With r²SCAN+rVV10, we obtain for the Rb₂LuScO₄ (311̄) surface in C2/m, no. 12 (remark: about 2.5 eV less on a face of like energy) a surface ionisation energy I at the semilocal level of 3.72 eV and a surface electron affinity at the semilocal level of 0.06 eV.
Calculations on the CaMg₅Ni₂O₈ (001) surface in I4/mmm, no. 139 (against: Si) with r²SCAN+U+rVV10 (remark: from the mean of two faces 0.6 eV apart) yield a surface ionisation energy I at the semilocal level of 4.95 eV and a surface electron affinity at the semilocal level of 1.34 eV.
Calculations on the (110) surface of AgHg2AlTe4 in I-42m (against: water) with r²SCAN+rVV10 yield a surface ionisation energy I at the semilocal level of 5.27 eV and a surface electron affinity at the semilocal level of 4.73 eV.
Calculations on the MgGa₃OS₄Cl (0001) surface in P3̄m1, no. 164 with r²SCAN+rVV10 (remark: about 3.6 eV less on a face of like energy) yield a surface ionisation energy I at the semilocal level of 8.63 eV and a surface electron affinity at the semilocal level of 6.96 eV.
Calculations on the KAlTe₂ (101) surface in I4̄2d, no. 122 with r²SCAN+rVV10 (remark: from the mean of two faces 1.4 eV apart; about 0.4 eV more on a face of like energy) yield a surface ionisation energy I at the semilocal level of 5.00 eV and a surface electron affinity at the semilocal level of 2.25 eV.
Calculations on the rock-salt lithium iodide (100) surface (against: Si) with r²SCAN+rVV10 yield a surface ionisation energy I at the semilocal level of 6.15 eV and a surface electron affinity at the semilocal level of 1.20 eV. As measured, LiI (Fm-3m) has a surface ionisation energy of 7.3 eV (photoemission threshold) and a surface electron affinity of 1.4 eV.